Simulation summary

r2SCAN+rVV10 predicts that PuK₂Se₃ in C2/m has an electron effective mass of 11.00 electron masses. r²SCAN gives ZrTi3Si4 in Cm (+1% uniaxial strain along [100]) a lowest optical phonon at the zone centre (negative if imaginary) of 164.2 cm⁻¹.